Calculated properties

Sr<sub>2</sub>Pd<sub>2</sub>Sn<sub>3</sub> (C2/m) by DFT (r2SCAN) => CIELAB lightness 78, a* value -3, b* coordinate in CIELAB colour space 3, chroma C* 4
1T-niobium disulfide (P-3m1) by r2SCAN+rVV10 => CIELAB lightness 66, a* value 3, b* coordinate in CIELAB colour space 21, chroma C* 22
SrGa<sub>7</sub> (C2/m) by DFT (r2SCAN) => CIELAB lightness 87, a* value 0.00, b* coordinate in CIELAB colour space 0.00, chroma C* 0.00
Sr2MgSn6 (P-3m1) by DFT (r2SCAN) => CIELAB lightness 83, a* value 0.00, b* coordinate in CIELAB colour space 0.00, chroma C* 1
YPdSn<sub>3</sub> (Cmmm) by DFT (r2SCAN) => CIELAB lightness 81, a* value 0.00, b* coordinate in CIELAB colour space 2, chroma C* 2
Zr<sub>5</sub>Si<sub>2</sub>Se<sub>2</sub> (Cmce) by DFT (r2SCAN) => CIELAB lightness 76, a* value 0.00, b* coordinate in CIELAB colour space 7, chroma C* 7
VMoP (Pnma) by DFT (r2SCAN) => CIELAB lightness 83, a* value 1, b* coordinate in CIELAB colour space 4, chroma C* 4
LaAu<sub>11</sub>Ga (C2/m) by DFT (r2SCAN) => CIELAB lightness 82, a* value 0.00, b* coordinate in CIELAB colour space 10, chroma C* 10
Hf<sub>2</sub>TiFe<sub>3</sub> (P4/mmm) by DFT (r2SCAN) => CIELAB lightness 77, a* value -1, b* coordinate in CIELAB colour space -3, chroma C* 3
rocksalt neodymium monotelluride by r2SCAN+rVV10 => CIELAB lightness 50, a* value 24, b* coordinate in CIELAB colour space 12, chroma C* 27
La<sub>2</sub>Pt<sub>4</sub>AuSn<sub>3</sub> (P-4m2) by DFT (r2SCAN) => CIELAB lightness 76, a* value -3, b* coordinate in CIELAB colour space 10, chroma C* 11
ordered W<sub>0.1875</sub>Mo<sub>0.8125</sub> (Amm2) by DFT (r2SCAN) => CIELAB lightness 81, a* value 1, b* coordinate in CIELAB colour space -1, chroma C* 1
TiNbIn (P6<sub>3</sub>/mmc) by DFT (r2SCAN) => CIELAB lightness 80, a* value -2, b* coordinate in CIELAB colour space 5, chroma C* 5
CaLa<sub>2</sub>Pd<sub>4</sub>Al<sub>3</sub> (P-4m2) by DFT (r2SCAN) => CIELAB lightness 79, a* value -3, b* coordinate in CIELAB colour space 17, chroma C* 17
Ca<sub>2</sub>PdZn<sub>2</sub> (C2/c) by DFT (r2SCAN) => CIELAB lightness 86, a* value 0.00, b* coordinate in CIELAB colour space 11, chroma C* 11
CaRhIrGa2 (I-4m2) by DFT (r2SCAN) => CIELAB lightness 77, a* value 1, b* coordinate in CIELAB colour space 2, chroma C* 2
Hf<sub>3</sub>Zr<sub>4</sub>P<sub>8</sub> (C2/m) by DFT (r2SCAN) => CIELAB lightness 69, a* value 5, b* coordinate in CIELAB colour space 6, chroma C* 8
LaScPt<sub>2</sub>Al (I-4m2) by DFT (r2SCAN) => CIELAB lightness 76, a* value -3, b* coordinate in CIELAB colour space 17, chroma C* 17
YGa5Al (P4/mmm) by DFT (r2SCAN) => CIELAB lightness 90, a* value -1, b* coordinate in CIELAB colour space -1, chroma C* 1
iridium monoboride (P-6m2) by DFT (r2SCAN) => CIELAB lightness 77, a* value 2, b* coordinate in CIELAB colour space 4, chroma C* 4
ordered Ta<sub>0.5</sub>Nb<sub>0.5</sub>B (Amm2) by DFT (r2SCAN) => CIELAB lightness 78, a* value 0.00, b* coordinate in CIELAB colour space 9, chroma C* 9
Ca<sub>2</sub>Ni<sub>3</sub>CuSn<sub>4</sub> (P-4m2) by DFT (r2SCAN) => CIELAB lightness 76, a* value 3, b* coordinate in CIELAB colour space 11, chroma C* 12
LiSnS<sub>2</sub> (R-3m) by DFT (r2SCAN) => CIELAB lightness 59, a* value -5, b* coordinate in CIELAB colour space -5, chroma C* 7
Hf<sub>3</sub>Co<sub>4</sub>Zn (R-3m) by DFT (r2SCAN) => CIELAB lightness 75, a* value -1, b* coordinate in CIELAB colour space -1, chroma C* 1